DFT results

Calculations on Sn3Ni3Nb2Mg (space group I-4m2, #119) with r2SCAN yield a unit cell volume (Z = 2) of 323.6 Å³.

With PBEsol, we obtain for Pt2La2O7 (space group Fd-3m, #227) a unit cell volume of 1151 Å³ and a number of formula units Z of 8.

Calculations on rhombohedral WS2 with PET-OMat-S+D3(BJ) (machine-learned potential) yield a unit cell volume (hexagonal axes, Z = 3) of 158.6 Å³.

With PET-MAD-S 1.6 (machine-learned potential), we obtain for VNbCSi (space group R3m) a unit cell volume (hexagonal axes, Z = 3) of 153.1 Å³.

With SevenNet-l3i5 (machine-learned potential), we obtain for Al2SiGeO6 (space group P31m, #157) a unit cell volume of 117.3 Å³ and a number of formula units Z of 1.

With r²SCAN+U, we obtain for CoCu4Li3Na3F21 (space group P1, #1) a unit cell volume (32 atoms) of 403.5 Å³.

With PET-OMat-S (machine-learned potential), we obtain for Cd2Zr (space group Fd-3m, #227) a unit cell volume (24 atoms) of 520.2 Å³.

Calculations on RaF2 (space group Fm-3m, #225) with r²SCAN+D4+SOC yield a unit cell volume (Z = 4) of 258.6 Å³ and a volume per atom of 21.55 Å³.

Calculations on SrN2I2 (space group C2/m, #12) with r²SCAN+rVV10 yield a unit cell volume (Z = 2) of 377.1 Å³.

With r2SCAN, we obtain for Pb2ZrNbO6 (space group Fm-3m) a unit cell volume of 555.6 Å³ and a number of formula units Z of 4.

With SevenNet-0 (machine-learned potential), we obtain for Ir2La3Ca2 (space group C2/m, #12) a unit cell volume of 426.8 Å³, a number of atoms in the cell of 14 and a volume per atom of 30.48 Å³.

Calculations on NiCo3Si4 (space group R3, #146) with LDA yield a unit cell volume (hexagonal axes, Z = 3) of 251.3 Å³.

Calculations on hexagonal perovskite Nb4Ba5O15 with PBE yield a unit cell volume of 352.6 Å³, a number of formula units Z of 1 and a volume per atom of 14.69 Å³.

Calculations on AuCuBa4 (space group P2/m, #10) with HSE06 yield a unit cell volume of 253.5 Å³, a number of atoms in the cell of 6 and a volume per atom of 42.25 Å³.

With PBE, we obtain for InBP2 (space group P3m1, #156) a unit cell volume of 74.67 Å³ and a number of formula units Z of 1.

Calculations on Pb2Cu(AsO4)2 (space group C2/m) with r²SCAN+U yield a unit cell volume of 411.8 Å³ and a number of atoms in the cell of 26.

Calculations on ZrS2 (space group P42/nmc, #137) with PET-MAD-S 1.6 (machine-learned potential) yield a unit cell volume (Z = 2) of 126.7 Å³.

With r2SCAN, we obtain for Pd9MnMg2 (space group P4/mmm, #123) a unit cell volume of 180.8 Å³, a number of atoms in the cell of 12 and a volume per atom of 15.07 Å³.

Calculations on In3Ir3U3H2 (space group P-62m, #189) with r2SCAN yield a unit cell volume (Z = 1) of 198.7 Å³ and a volume per atom of 18.06 Å³.

With r2SCAN, we obtain for Os2Be2Al (space group P4/mbm) a unit cell volume (10 atoms) of 110.6 Å³.

Calculations on MoSiP (space group C2/m, #12) with r2SCAN yield a unit cell volume of 180.2 Å³ and a number of atoms in the cell of 12.

With PBEsol, we obtain for perovskite-type Rh3GdB a unit cell volume (5 atoms) of 72.15 Å³.

With r²SCAN+U, we obtain for Ti3SiO8 (space group P21/c, #14) a unit cell volume (Z = 2) of 234.0 Å³.

Calculations on CoCr (space group Pnma, #62) with PET-MAD-S 1.6 (machine-learned potential) yield a unit cell volume of 84.50 Å³ and a number of atoms in the cell of 8.

With vdW-DF2, we obtain for Cr2K3P3S12 (space group P21/c, #14) a unit cell volume (80 atoms) of 2234 Å³.

Calculations on NiFeLi4Si6 (space group P-3m1, #164) with r2SCAN yield a unit cell volume of 159.8 Å³ and a number of formula units Z of 1.

With PBEsol, we obtain for InCuAsCl (space group I212121, #24) a unit cell volume of 385.5 Å³ and a number of atoms in the cell of 16.

Calculations on Hf2YCaN4 (space group Imma, #74) with r2SCAN yield a unit cell volume (Z = 4) of 411.8 Å³.

Calculations on Ba3Pb2O7 (space group I4/mmm) with PBEsol yield a unit cell volume of 401.9 Å³, a number of atoms in the cell of 24 and a volume per atom of 16.75 Å³.

With r2SCAN, we obtain for NaCuO (space group I4/mmm) a unit cell volume (24 atoms) of 357.1 Å³.

With PBE, we obtain for Hf3Sb (space group Pm-3n) a unit cell volume (8 atoms) of 173.8 Å³ and a volume per atom of 21.73 Å³.

With PBE, we obtain for Sc2InN3 (space group P-3m1) a unit cell volume (Z = 1) of 72.36 Å³ and a volume per atom of 12.06 Å³.